DFT-r2SCAN predicts that Y2NiAg3 in Pmm2 has a reflectance at a wavelength of 450 nm of 58 %, a reflectance at a wavelength of 550 nm of 59 %, a reflectance at a wavelength of 633 nm of 63 % and a reflectance at a wavelength of 650 nm of 64 %. DFT-r2SCAN predicts that Sc₂PtGa in P2₁/m, No. 11 has an occupation n_3d per Sc atom of 1.8, an EF-referenced center of mass of the occupied Sc 3d partial DOS of -2.09 eV, an occupation n_5d per Pt atom of 8.9, an EF-referenced center of mass of the occupied Pt 5d partial DOS of -3.77 eV, an occupation n_4s per Ga atom of 1.3 and an EF-referenced center of mass of the occupied Ga 4s partial DOS of -6.42 eV. r2SCAN+rVV10 gives PdSe₂O₅ in C2/c, No. 15 (T = 600 K) an a-axis lattice thermal conductivity of 1.5 W/m-K, a b-axis lattice thermal conductivity of 1.8 W/m-K and a lattice part of the thermal conductivity along c of 2.6 W/m-K. DFT-r2SCAN predicts that PdPt₂Cu₅ in I4/mmm, No. 139 has a density of states at the Fermi energy including spin-orbit interaction of 0.30 per eV per atom. DFT-r2SCAN predicts that ScCrRu₄Ga₂ in P4/mmm, No. 123 has a magnetization M of 0.00 μB per atom. r2SCAN+rVV10 predicts that the MgAl₂C₂ (0001) [P3̄m1]/SrBi₂O₄ (100) [C2/m] interface has an interface separation energy of 0.48 J m⁻², a minimum atom–atom distance between film and substrate of 1.90 Å and an interfacial dipole of 1.72 eV. PET-MAD-S 1.6 (machine-learned potential) predicts that stannite Cu2CdSnSe4 in I-42m has a frequency of the lowest Γ-point optical mode (negative values denote imaginary frequencies) of 51.26 cm-1. r2SCAN shifted to the HSE06 gap with spin–orbit coupling gives Ba₂(OH)₂IBr in P3m1, No. 156 a lowest photon energy with direct absorption coefficient α_dir ≥ 1 μm⁻¹ of 5.09 eV, a calculated offset of the absorption onset above the band gap of 0.66 eV, a lowest photon energy with direct absorption coefficient α_dir ≥ 10 μm⁻¹ of 5.62 eV, a linear absorption coefficient (direct transitions, 589 nm) of 0.00 per μm and a limiting efficiency of a 0.5-micrometre-thick solar cell based on the direct absorption spectrum of 0.0 %. r2SCAN+U predicts that Li2NiSn3O8 in R-3m has a volume of 11.8 Å^3/atom. MS1 gives BaSb₂O₆ in P4/mmm, No. 123 a calculated band-gap energy of 0.00 eV. DFT-PBEsol predicts that V_{Al}× (11-fold site) in NbCoAl₅ in P4/mmm, No. 123 (28-atom supercell) has a density of states N(E) averaged over approximately EF ± 0.4 eV of 0.453 states/eV per atom. DFT-r2SCAN gives Ge_{P} in BaHfP₂O₈ in C2/m, No. 12 (1 out of 6) an a-axis lattice constant of 8.757 Å, a b-axis lattice constant of 5.395 Å, a c lattice constant of 7.773 Å, an average nearest-neighbor distance at the 4-coordinate dopant site of 1.745 Å and a change in cell volume per atom of 2.634 %. DFT-r2SCAN gives Sc6Co2Ga in Immm a ΔEf of -0.30 eV atom⁻¹. r2SCAN with hybrid band edges predicts that a-Y₀.₆Ge₀.₄O₁.₇ in contact with 4H-SiC (remark: a learned potential made the glass) has a valence band offset Ev(semiconductor) − Ev(insulator) of 2.20 eV. PET-MAD-S 1.6 (machine-learned potential) predicts that CsClI₆ in R3̄m, No. 166 has a frequency of the lowest Γ-point optical mode (negative values denote imaginary frequencies) of -53.71 cm-1. DFT-r2SCAN predicts that KCd₂Zn₂P₃ in R3̄m, No. 166 has a solar absorptance αs (opaque) of 67 %, a T_vis of a 10 nm film of 52 %, a hyperbolic spectral bandwidth Δ(ħω) of 0.00 eV and an average interband dielectric loss factor ε″ over the 800–2500 nm band of 1.8. DFT-HSE06 predicts that Al_{Sn} in wurtz-kesterite Ag₂CdSnS₄ has a (0/1−) CTL above the VBM of 0.15 eV and a (0/1−) CTL below the CBM of 1.43 eV. DFT-r2SCAN predicts that Ca4YMg5 in P4/mmm has a density of states at the Fermi level of 0.75 per eV per atom. DFT-HSE06 predicts that Pb3Cd2SeTe4 in R-3m has a calculated smallest valence-to-conduction band gap at the same k-point of 1.188 eV. DFT-r2SCAN predicts that Ca₂Au₆Ge in Fm3̄m, No. 225 has a partial DOS of Ca 3d states at EF per eV and Ca atom of 0.28, a partial DOS of Au 5d states at EF per eV and Au atom of 0.077, a partial DOS of Ge 4s states at EF per eV and Ge atom of 0.10 and a partial DOS of Ge 4p states at EF per eV and Ge atom of 0.44. DFT-r2SCAN gives SrPd₃O₆ in Cmmm, No. 65 a shear modulus of 63.6 GPa, an elastic modulus of 170 GPa, a Poisson's ratio of 0.34, a calculated density of 6.89 g cm⁻³, a bulk modulus (K) of 173 GPa and a universal elastic anisotropy index of 0.86. DFT-r2SCAN predicts that NiOTe in P4/nmm, No. 129 has a Pugh's ratio B/G of 2.45, a P-wave velocity VP of 4.41 km/s, a transverse speed of sound of 2.27 km/s, a mean sound velocity vm of 2.54 km/s, a Debye temperature of 291 K and a κL,min of 0.74 W/m-K. r2SCAN with HSE06 band edges gives Mg vacancy in Mg6TiO8 in Fm-3m a (1−/2−) CTL above the VBM of 1.85 eV and a (1−/2−) CTL below the CBM of 3.62 eV. r2SCAN0 predicts that spinel MnFe2O4 in Fd-3m has a calculated lowest direct bandgap of 3.00 eV.